With DFT-HSE06, we obtain for SbSe3Si (space group R-3, rhombohedral) a calculated layer band gap of 1.70 eV.

Calculations on dibarium nitride (Ba2N) (space group P-3m1, trigonal) with r²SCAN+rVV10 yield a calculated layer band gap of 0.00 eV.

Calculations on titanium nitride iodide (TiNI) (space group Pmmn, orthorhombic) with DFT-HSE06 yield a calculated layer band gap of 0.65 eV.

With DFT-HSE06, we obtain for RhSbSe4 (space group C2/m) a calculated layer band gap of 1.23 eV.

With DFT-HSE06, we obtain for AgReO2F4 (space group P-421m) a calculated layer band gap of 3.43 eV.

With DFT-HSE06, we obtain for Br6MgV2 (space group C2/m, monoclinic) a calculated layer band gap of 4.24 eV.

With DFT-HSE06, we obtain for CrLiP2S6 (space group C2/c, monoclinic) a calculated layer band gap of 3.32 eV.

With DFT-HSE06, we obtain for titanium(IV) fluoride (TiF4) (space group I4/mmm, tetragonal) a calculated layer band gap of 5.46 eV.